Simulation summary

scattering in proportion to the density of states in r2SCAN with spin-orbit coupling predicts that marcasite-type FeSe2 (Pnnm) (temperature: 600) has a Seebeck coefficient S at 600 K and zero doping for a scattering rate proportional to the density of states of 454 μV K⁻¹.